Calculated properties

- Re4Al11 (space group P-1): r²SCAN+rVV10 net moment per formula unit 0.00 μB